| Crystal | Symmetry | Case | Functional | Remark | Result |
|---|---|---|---|---|---|
| BaCa2Ga2Al3 | P6_3/mmc | - | r²SCAN | - | average partial charge on barium by Bader partitioning 1.15 e; average partial charge on calcium by Bader partitioning 1.31 e; average partial charge on gallium by Bader partitioning -1.76 e; average partial charge on aluminum by Bader partitioning -0.08 e |
| La2O2(O2) | C2/m | - | r²SCAN | - | modulus of rigidity (G) 53.4 GPa; modulus of elasticity in tension 141 GPa; Poisson's ratio 0.32; theoretical density 6.10 g cm⁻³; bulk modulus (K) 127 GPa; AU 0.30 |
| Li2Cu2PuSe4 | C2/m | - | r²SCAN | - | copper 3d occupation number per atom 9.7; occupied Cu 3d band centre relative to EF -2.30 eV; plutonium 6d occupation number per atom 2.5; plutonium 5f occupation number per atom 5.2; occupied Pu 5f band centre relative to EF -1.63 eV; selenium 4p occupation number per atom 4.7 |
| CoTi4Se8 | C2/m | - | r²SCAN | - | average partial charge on cobalt by Bader partitioning 0.67 e; average partial charge on titanium by Bader partitioning 1.67 e; average partial charge on selenium by Bader partitioning -0.92 e |
| BaCe2FeS5(101) slab | I4/mcm | top layer a half-occupied layer of S, then S, Ce and S and, on the other side, top layer 1.5 S (out of 2 S), then Ce | r²SCAN | - | mean specific surface energy 0.69 J m-2; tensile surface stress averaged over both faces and all in-plane directions 0.1 N/m |
| half-Heusler TiIrAs | F-43m | - | r²SCAN | - | mean atomic volume 17 Å^3/atom |
| Pt3Ga2As | Cmcm | - | r²SCAN | - | density of electronic states at εF 0.39 per eV per atom |
| ordered Ba0.5Ca0.5ZnO2 | P2_1/c | - | HSE | - | calculated VBM–CBM gap 3.8 eV |
| C12H12CrO6 | R3 | - | r2SCAN+rVV10 | - | me* 10.00 m₀ |
| ZnAl2Te4 | I-4 | nitrogen-on-tellurium substitution, under the most favorable growth conditions for the defect | r2SCAN+rVV10 with HSE06 band edges | further charges may be stable | energy of formation for net charge 0 with the electron chemical potential at the VBM 3.18 eV; energy of formation for net charge -1 with the electron chemical potential at the VBM 3.65 eV |
| MgMnIr4Ga2 | P4/mmm | - | r2SCAN+SOC | - | orbital moment μL of Mn for b-axis magnetisation 0.070 Bohr magnetons; orbital moment μL of Ir for b-axis magnetisation -0.028 Bohr magnetons; orbital magnetic moment of manganese with spins along the a axis 0.067 Bohr magnetons |
| ordered Ba0.5Ca0.5Zn2 | Immm | - | r²SCAN | - | colour parameter L* 87; CIE 1976 a* coordinate -4; b* (CIELAB color) 11; C* value in CIELAB color space 11 |
| Ba8Mn3Os4WO24 | R-3m | - | r2SCAN+U | - | mean atomic volume 14 Å^3/atom |
| Au3Cu | I4/mmm | +2.4% biaxial strain parallel to (100) | r²SCAN | - | lowest zone-center optical phonon frequency (negative if imaginary) 69.32 cm-1 |
| Zr4Pd4Li3Ag | Imm2 | - | r²SCAN | - | average DOS within approximately ±0.4 eV of the Fermi level 0.540 states/eV per atom; maximum zone-centre vibrational frequency of the computational cell 471.2 cm-1 |
| La2W3O12 | C2/c | temperature: 600 K | r²SCAN | - | median mean free path of heat-carrying phonons 6.7 nm; median group velocity of heat-carrying phonons 1.9 km s⁻¹; median lifetime of heat-carrying phonons 3.2 ps |
| VSiCSn | Pmm2 | - | PET-OMat-S (machine-learned potential) | - | E_form 0.8 eV/atom |
| Ba3LaFe2O9 | P-3m1 | - | r2SCAN+U | - | product of resistivity and electron mean free path along the least favourable axis 43.1 ×10⁻¹⁶ Ω m²; transport spin polarization 100 % |
| wurtzite BeO | - | complex formed by a boron-on-beryllium substitution and a fluorine-on-oxygen substitution | HSE | B_Be–F_O can rearrange into a lower defect | net spin magnetic moment ms at defect charge +2 0 Bohr magnetons; net spin magnetic moment ms at defect charge +1 1 Bohr magnetons; net spin magnetic moment ms at defect charge 0 0 Bohr magnetons; net spin magnetic moment ms at defect charge -1 1 Bohr magnetons; net spin magnetic moment ms at defect charge -2 0 Bohr magnetons |
| non-crystalline Se-Si-As-Ge (29 at.% Si, 27 at.% As and 9 at.% Ge, balance Se) | - | - | r2SCAN+rVV10 | a learned potential made the glass; this method failed its lab check; its conductivities tend to be low | κAF(600 K) 0.188 W/mK |
| In6AlAs6Sb | R3m | at 4 gigapascals | PET-MAD-S 1.6 (machine-learned potential) | without LO-TO splitting | top zone-centre optical mode 387 cm-1 |
| La4Al2O9 | P2_1/c | aluminum vacancy, lattice site 4e (0.15, 0.19, 0.62), growth environment where the defect forms most readily | r2SCAN with HSE06 band edges | - | energy of formation for net charge -3 with the electron chemical potential at the VBM 10.65 eV |
| cubic GaAs | - | platinum-on-gallium substitution, under the most favorable growth conditions for the defect | r2SCAN with HSE06 band edges | further charges may be stable | energy of formation for net charge 0 with the electron chemical potential at the VBM 2.27 eV; energy of formation for net charge -1 with the electron chemical potential at the VBM 3.00 eV; energy of formation for net charge -2 with the electron chemical potential at the VBM 4.18 eV; energy of formation for net charge -3 with the electron chemical potential at the VBM 6.02 eV |
| EuV2Al20 | Fd-3m | - | r²SCAN | - | mean atoms-in-molecules (AIM) basin volume for Eu 18.4 Å^3; mean atoms-in-molecules (AIM) basin volume for V 14.9 Å^3; mean atoms-in-molecules (AIM) basin volume for Al 16.4 Å^3 |